Simulation summary

Q: What does r2SCAN meta-GGA give for the thallium zinc indium fluoride TlZnInF6 [Pnma]?
A: The volume of the conventional unit cell (36 atoms) is 581.0 Å³ and the volume per atom is 16.14 Å³.

Task: estimate the r²SCAN+rVV10 result for La2O [R-3m].
Answer: volume of the conventional unit cell (hexagonal axes, Z = 3) 228.8 Å³

Task: estimate the r2SCAN meta-GGA result for CdHg4Se4Te [I-4m2].
Answer: volume of the conventional unit cell 613.2 Å³ and number of formula units Z 2

Task: estimate the DFT (PBEsol) result for RhPt5 [Cmmm].
Answer: volume of the conventional unit cell (12 atoms) 177.4 Å³ and volume per atom 14.78 Å³

Q: What does HSE06 hybrid DFT give for wurtzite MgO [P63mc]?
A: The volume of the conventional unit cell is 47.16 Å³ and the number of atoms in the cell is 4.

Q: What does r2SCAN meta-GGA give for intermetallic SrMg2Cu [Cmcm]?
A: The volume of the conventional unit cell is 404.1 Å³ and the number of atoms in the cell is 16.

Q: What does r²SCAN+rVV10 give for NaSeBr4 [P-1]?
A: The volume of the conventional unit cell is 179.3 Å³ and the number of atoms in the cell is 6.

Task: estimate the r²SCAN+rVV10 result for the sodium thallium chloride Na3TlCl4 [Pmmm].
Answer: volume of the conventional unit cell (8 atoms) 199.0 Å³

Task: estimate the r2SCAN meta-GGA result for Mn2PtPd5 [P4/mmm].
Answer: volume of the conventional unit cell 119.3 Å³ and number of atoms in the cell 8

Q: What does SevenNet-0+D3(BJ) (machine-learned potential) give for CuSbPCl [P3m1] (remark: doubtful: it relaxed to a cell whose proportions differ from the given one's by over 8%)?
A: The volume of the conventional unit cell is 78.16 Å³ and the number of atoms in the cell is 4.

Task: estimate the r²SCAN+rVV10 result for the neptunium palladium antimonide NpPd2Sb [P63/mcm].
Answer: volume of the conventional unit cell (Z = 6) 492.0 Å³

Task: estimate the r2SCAN meta-GGA result for K5Sr4Ta5Tc4O27 [P4/mmm].
Answer: volume of the conventional unit cell (Z = 1) 570.6 Å³

Q: What does r2SCAN meta-GGA give for the tungsten aluminum carbide W2Al3C5 [R-3m]?
A: The volume of the conventional unit cell (hexagonal axes) is 300.4 Å³ and the number of atoms in the cell is 30.

Task: estimate the DFT (PBEsol) result for the calcium magnesium hafnium phosphide CaMg2Hf9P3 [P-3m1].
Answer: volume of the conventional unit cell 339.5 Å³ and number of formula units Z 1

Q: What does GFN1-xTB (tight binding) give for B3GaP4 [P3m1]?
A: The volume of the conventional unit cell (Z = 1) is 115.7 Å³.

Q: What does r2SCAN meta-GGA give for the potassium lanthanum fluoride K3LaF6 [P21/c]?
A: The volume of the conventional unit cell is 395.8 Å³, the number of atoms in the cell is 20 and the volume per atom is 19.79 Å³.